DFT results

Within r2SCAN, orthorhombic La$_{3}$NiCu$_{3}$ in No. 44 is found to have a ρ × λ (worst axis) of 19.3 ×10⁻¹⁶ Ω m².
Within r2SCAN, tetragonal Co$_{5}$Al$_{4}$Si in No. 123 is found to have a root mean square atomic displacement (Co, ∥ c, 298 K) of 0.061 Å, a u$_{rms}$ of Co perpendicular to c at 298 K of 0.059 Å, a root mean square atomic displacement (Al, ∥ c, 298 K) of 0.062 Å, a u$_{rms}$ of Al perpendicular to c at 298 K of 0.061 Å, a root mean square atomic displacement (Si, ∥ c, 298 K) of 0.064 Å and a u$_{rms}$ of Si perpendicular to c at 298 K of 0.063 Å.
Within r2SCAN+rVV10, tetragonal Sc$_{5}$Bi$_{4}$Te in No. 87 (remark: metallic, and in good metals electrons carry most of the heat) is found to have a r²SCAN Wiedemann-Franz electronic thermal conductivity κ$_{el}$ at 300 K of 30 W/m-K, a Pugh's ductility index (B/G) of 1.70, a longitudinal sound velocity of 4.00 km/s, a transverse sound velocity of 2.30 km/s, an average elastic wave velocity v$_{m}$ of 2.55 km/s, a characteristic Debye temperature Θ of 255 K and a κ$_{L}$,min of 0.54 W/m-K.
Within HSE06+SOC, CB electrons in rhombohedral BaAl$_{2}$Sb$_{2}$O$_{7}$ in No. 155 is found to have a thermopower at 900 K for a doping level of 1e+18 cm⁻³ of -700 μV K⁻¹, a thermopower at 900 K for a doping level of 1e+19 cm⁻³ of -501 μV K⁻¹, a thermopower at 900 K for a doping level of 1e+20 cm⁻³ of -303 μV K⁻¹ and a thermopower at 900 K for a doping level of 1e+21 cm⁻³ of -110 μV K⁻¹.
Within r2SCAN, the $\mathrm{S_{O}}$ defect in bixbyite diindium trioxide in No. 206 is found to have a metastable E(+2/+1) - E$_{VBM}$ of 1.09 eV and a metastable E(+1/0) - E$_{VBM}$ of 0.43 eV.
Within r2SCAN, monoclinic Sc$_{4}$W$_{2}$Ga$_{3}$C$_{3}$ in No. 15 is found to have a mean Bader effective charge Q$_{B}$ of Sc of 1.61 e, a mean Bader effective charge Q$_{B}$ of W of 0.92 e, a mean Bader effective charge Q$_{B}$ of Ga of -0.86 e and a mean Bader effective charge Q$_{B}$ of C of -1.90 e.
The (0001) surface of CaScMg6 in P-6m2 (ending in CaMg3 over ScMg3 and, on the other side, ending in ScMg3 over CaMg3) was studied in r2SCAN, where its mean surface energy γ equals 0.73 J/m^2 and its average isotropic surface stress (positive = tensile) equals 0.9 N/m.
Al$_{3}$Sc(111)/AlF$_{3}$(11$\bar{2}$0) (rhombohedral trifluoride structure) was studied in r2SCAN+rVV10 (remark: this method failed a lab check: a work of adhesion's change between two substrates), where its interfacial work of separation equals 0.380 J/m^2, its adhesion energy W$_{ad}$ (capped at twice the metal's surface energy) equals 0.382 J/m^2 and its contact angle equals 138 deg.